Computed values

Ag3K3P2 in R-3m
functional: r²SCAN+rVV10
net spin moment: 0.00 μB per atom

SiU2 in C2/m
functional: r2SCAN
net spin moment: 0.00 μB per atom

chromium selenide bromide in F-43m
functional: PBE
crystallographic density Dx: 4.74 g/cm³
energy relative to the most stable decomposition products: 13 meV per atom
energy of cohesion: 3.36 eV/atom

Ge3Li2N4O in Cm
functional: r2SCAN
electronic contribution to the dielectric constant from r2SCAN: 4.50

K7S6Sb in R3
functional: HSE06
calculated E_gap: 1.36 eV

LiP3Si2 in Cc
functional: r²SCAN, averaged at 300 K
average hole effective mass: 0.72 m₀

B1 lithium hydride
functional: PBEsol
bulk modulus K: 37 GPa
lab value: bulk modulus 32.35 GPa (single crystal, 298 K, 7Li isotope, adiabatic)

Co3Li2O6 in C2/m, double counting: fixed, kelvin: 600
functional: PBEsol+DMFT at 600 K with a fixed double counting, paramagnetic
energy gap from paramagnetic DMFT: 0.0 eV
ratio of the DMFT effective mass to the band mass: 1.5
Sommerfeld parameter γ per f.u. in dynamical mean-field theory (DMFT): 35.0 mJ/(mol K²)
largest PM-state long-lived site magnetic moment along one axis calculated with DMFT: 0.3 μ_B
largest instantaneous local magnetic moment along one axis from DMFT: 1.24 μ_B